| crystal | space group | case | method | result |
|---|---|---|---|---|
| tetragonal MgAu$_{8}$ | I4/mmm, tetragonal | - | DFT-r2SCAN | avg. Bader vol. (Mg) 5.5 Å³; avg. Bader vol. (Au) 18.9 Å³ |
| hexagonal HoCuIn | P$\bar{6}$2m, hexagonal | - | DFT-r2SCAN | hyperbolic window width 0.00 eV; avg. Im ε$_{inter}$ for λ from 800 to 2500 nm 34 |
| Zn2Sn2Sb3P | C2 | - | AMSET without the carriers' screening of phonons (r2SCAN's bands fitted to HSE06's, with spin-orbit coupling) | n-type Seebeck coefficient S (10¹⁹ cm⁻³, 600 K, AMSET) -251 μV/K; Fröhlich scattering rate for electrons in the pristine material at 600 K 10.5 per ps; relative contribution of polar optical phonons to electron scattering in the pure crystal at 600 K 77 % |
| orthorhombic NbV$_{3}$Se$_{2}$S$_{6}$ | Pmm2, orthorhombic | - | r2SCAN with spin–orbit coupling | orbital moment of Nb for c-axis magnetisation -0.004 μB; orbital contribution to the Nb magnetic moment with spins oriented along the a axis -0.004 μB; orbital contribution to the Se magnetic moment with spins oriented along the a axis 0.003 μB |
| C40 tantalum disilicide | P6$_{4}$22, hexagonal | substitutional Li on the Si site, doped with 5.56% lithium | DFT-PBEsol | mean density of states in a window of roughly ±0.4 eV centred on E$_{F}$ 0.277 states/eV per atom |
| cubic Sr$_{2}$RhTaO$_{6}$ | Fm$\bar{3}$m, cubic | - | r2SCAN with spin–orbit coupling | valence-band spin splitting Δ$_{v}$ 0.00 meV; valence-band spin-splitting constant 0.00 eV Å; conduction-band spin splitting 0.00 meV; conduction-band spin-splitting coefficient α 0.00 eV Å |
| GaCrSbO6 | P42nm | - | r2SCAN+U | shear modulus G 97.9 GPa; Young modulus 257 GPa; transverse contraction ratio 0.31; ρ$_{calc}$ 6.07 g/cm^3; incompressibility K 227 GPa; universal anisotropy 1.4 |
| orthorhombic Si$_{2}$(CN$_{2}$)N$_{2}$ | Aea2, orthorhombic | substitutional O on the N site, 8b site (0.03, 0.09, 0.06), in equilibrium with the compound's decomposition products | r2SCAN with HSE06 band edges | defect formation energy at the valence band maximum (q = +1) 0.11 eV; defect formation energy at the valence band maximum (q = 0) 2.79 eV; defect formation energy at the valence band maximum (q = -1) 6.61 eV |
| monoclinic CdN$_{6}$ | C2, monoclinic | [100] axis strained uniaxially by -1.2% | DFT-r2SCAN | total energy per atom referenced to zero strain 0.210 meV atom⁻¹; σ$_{uniaxial}$ (tensile > 0) -0.365 GPa |
| tetragonal LaIrGe$_{2}$Si | I4mm, tetragonal | - | DFT-r2SCAN | formation energy from the elements -0.80 eV per atom |
| Cs3Na(O2)4 | I-42m | - | DFT-HSE06 | calculated E$_{gap}$ 2.52 eV |
| LaS2 | Pnma | (010) surface, ending in S over La | DFT-r2SCAN | E$_{surf}$ 0.60 J/m² |
| alpha-bismuth niobate | - | - | derived from HSE06, and from the study of self-trapping (r2SCAN, with the carrier's self-interaction removed), with any spin-orbit correction | calculated energy gap, corrected for any spin-orbit coupling, minus the depth of the self-trapped electron state below the CBM 3.20 eV |
| tetragonal Al$_{2}$GeS | I$\bar{4}$2d, tetragonal | - | r2SCAN+rVV10 | formation energy from the elements -0.50 eV per atom |
| hexagonal Ca$_{3}$Bi$_{2}$Sb | P6$_{3}$/mcm, hexagonal | - | r2SCAN+rVV10 | N_3d(E$_{F}$) of Ca in states/(eV·Ca atom) 0.13; N_6s(E$_{F}$) of Bi in states/(eV·Bi atom) 0.019; N_6p(E$_{F}$) of Bi in states/(eV·Bi atom) 0.43; N_5s(E$_{F}$) of Sb in states/(eV·Sb atom) 0.011; N_5p(E$_{F}$) of Sb in states/(eV·Sb atom) 0.26 |
| triclinic C$_{24}$H$_{38}$N$_{4}$NiO$_{4}$P$_{2}$S$_{4}$ | P$\bar{1}$, triclinic | - | r2SCAN+rVV10 | shear modulus G 5.1 GPa; Young modulus 13.3 GPa; transverse contraction ratio 0.31; ρ$_{calc}$ 1.44 g/cm^3; incompressibility K 9.4 GPa; universal anisotropy 8.8 |